First-principles data

AuPS2 (Pm), at 300 K / r2SCAN+rVV10 / upper cut-off frequency enclosing 50% of the integrated spectral thermal conductivity κ(ω): 77 1/cm / upper cut-off frequency enclosing 90% of the integrated spectral thermal conductivity κ(ω): 205 1/cm
BaGaBO$_{3}$F$_{2}$ (P6$_{3}$/m), evaluated at temperature T = 300 K / r2SCAN / upper cut-off frequency enclosing 50% of the integrated spectral thermal conductivity κ(ω): 56 1/cm / upper cut-off frequency enclosing 90% of the integrated spectral thermal conductivity κ(ω): 156 1/cm
K$_{2}$SiP$_{2}$ (Ibam), evaluated at temperature T = 600 K / r2SCAN+rVV10 / upper cut-off frequency enclosing 50% of the integrated spectral thermal conductivity κ(ω): 60 1/cm / upper cut-off frequency enclosing 90% of the integrated spectral thermal conductivity κ(ω): 291 1/cm
RhSb$_{2}$ (P2$_{1}$/c), evaluated at temperature T = 600 K / r2SCAN / upper cut-off frequency enclosing 50% of the integrated spectral thermal conductivity κ(ω): 60 1/cm / upper cut-off frequency enclosing 90% of the integrated spectral thermal conductivity κ(ω): 139 1/cm
Ca$_{3}$Te$_{2}$Se (Immm), evaluated at temperature T = 300 K / r2SCAN+rVV10 / upper cut-off frequency enclosing 50% of the integrated spectral thermal conductivity κ(ω): 49 1/cm / upper cut-off frequency enclosing 90% of the integrated spectral thermal conductivity κ(ω): 95 1/cm
InBi$_{2}$YO$_{6}$ (P2$_{1}$/c), evaluated at temperature T = 300 K / r2SCAN / upper cut-off frequency enclosing 50% of the integrated spectral thermal conductivity κ(ω): 47 1/cm / upper cut-off frequency enclosing 90% of the integrated spectral thermal conductivity κ(ω): 179 1/cm
ScAgSi$_{2}$O$_{6}$ (C2/c), evaluated at temperature T = 600 K / r2SCAN / upper cut-off frequency enclosing 50% of the integrated spectral thermal conductivity κ(ω): 167 1/cm / upper cut-off frequency enclosing 90% of the integrated spectral thermal conductivity κ(ω): 647 1/cm
spinel In$_{2}$CdO$_{4}$, evaluated at temperature T = 300 K / r2SCAN / upper cut-off frequency enclosing 50% of the integrated spectral thermal conductivity κ(ω): 43 1/cm / upper cut-off frequency enclosing 90% of the integrated spectral thermal conductivity κ(ω): 138 1/cm